Computed values

r2SCAN meta-GGA gives CaPtZn2Ge (Imm2) an absolute value of the nuclear quadrupole coupling constant of germanium of 13.1 MHz and a max. NQR freq. (Ge) of 2.15 MHz.
r2SCAN meta-GGA gives Sr2Mg6In3 (P-62m) an absolute value of the nuclear quadrupole coupling constant of indium of 82.2 MHz and a max. NQR freq. (In) of 13.3 MHz.
r2SCAN meta-GGA predicts that CuNbS3 (Cmcm) has an absolute value of the nuclear quadrupole coupling constant of niobium of 20.9 MHz and a max. NQR freq. (Nb) of 3.36 MHz.
r²SCAN+rVV10 gives C11H16Cl3N3OV (P21) an absolute value of the nuclear quadrupole coupling constant of oxygen of 2.25 MHz and a max. NQR freq. (O) of 0.664 MHz.
r2SCAN meta-GGA gives LuNiSi2 (Cmcm) an absolute value of the nuclear quadrupole coupling constant of nickel of 1.14 MHz and a max. NQR freq. (Ni) of 0.589 MHz.
r²SCAN+rVV10 gives GaC3NH12 (R3m) an absolute value of the nuclear quadrupole coupling constant of gallium of 78.4 MHz, a max. NQR freq. (Ga) of 39.2 MHz, a C-site V_zz of 3.06 ×10²¹ V/m² and a η_Q(C) of 0.06.
r²SCAN+U predicts that CuMnAu2O6 (C2/c) has an absolute value of the nuclear quadrupole coupling constant of manganese of 11.6 MHz and a max. NQR freq. (Mn) of 3.21 MHz.
r²SCAN+rVV10 gives CsBeSbTe3 (P21/m) an absolute value of the nuclear quadrupole coupling constant of beryllium of 0.132 MHz, a max. NQR freq. (Be) of 0.068 MHz, a Sb-site V_zz of 3.07 ×10²¹ V/m², a η_Q(Sb) of 0.91, an absolute value of the nuclear quadrupole coupling constant of antimony of 40.3 MHz and a max. NQR freq. (Sb) of 10.8 MHz.
r2SCAN meta-GGA gives Ba2Mg4Zn3In (P-4m2) an absolute value of the nuclear quadrupole coupling constant of indium of 219 MHz and a max. NQR freq. (In) of 36.5 MHz.
r²SCAN+U predicts that Mn(BF4)F (C2/c) has an absolute value of the nuclear quadrupole coupling constant of boron of 0.101 MHz and a max. NQR freq. (B) of 0.056 MHz.
r²SCAN+U+rVV10 gives BaMnBr6 (C2/c) an absolute value of the nuclear quadrupole coupling constant of manganese of 9.31 MHz and a max. NQR freq. (Mn) of 2.69 MHz.
r2SCAN meta-GGA predicts that β-Ca(BH4)2 (P42/m) has an absolute value of the nuclear quadrupole coupling constant of boron of 0.146 MHz and a max. NQR freq. (B) of 0.073 MHz.